Calculations on Co5NiO12 (#2) with r2SCAN+U+rVV10 yield a bulk modulus of 81 GPa.